First-principles data

Crystal; Space group; Method; Reflectance trough wavelength [nm]; Minimum reflectance of the dip [%]
CaNiRuB2; I-4m2; r²SCAN; 400; 35
Ir7Si; No. 225; r²SCAN; 600; 65
LaPt4Sn12; No. 204; r²SCAN; 670; 54